Task: estimate the PBEsol+DMFT result for orthorhombic BiTi₂Sb₃ [Fmm2, #42].
Answer: coefficient of the T-linear term in the electronic heat capacity 4.656 mJ/(mol K²)